DFT results

At the r2SCAN+D3(BJ)-ATM level, ordered MgHf₀.₅Zr₁.₅In₃ (space group I4mm) shows a unit cell volume of 520.8 Å³, a number of atoms in the cell of 24 and a volume per atom of 21.70 Å³.
At the DFT (PBE) level, Be₃NBi (space group Pmmm) shows a unit-cell volume (5 atoms) of 65.71 Å³.
At the DFT (PBEsol) level, ZnAlV₆ (space group Amm2) shows a volume of the unit cell (16 atoms) of 211.8 Å³.
At the PET-OMat-S (machine-learned potential) level, Ag4TeSe3S2 (space group Cm) shows a conventional cell volume of 501.0 Å³ and a number of formula units Z of 2.
According to r2SCAN+D4, CdF₂·2H₂O (space group I4̄m2) has a unit-cell volume of 164.9 Å³ and a number of formula units Z of 2.
According to MACE-MPA-0 (machine-learned potential), RuRh (space group Pm3̄m) has a volume of the unit cell (2 atoms) of 29.30 Å³.
At the DFT-LDA level, RbKAl2Br8 (space group Cmmm) shows a conventional cell volume (24 atoms) of 732.4 Å³ and a volume per atom of 30.52 Å³.
At the DFT (PBEsol) level, Ca2ZnAuN (space group P4/mmm) shows a volume of the unit cell (5 atoms) of 92.13 Å³ and a volume per atom of 18.43 Å³.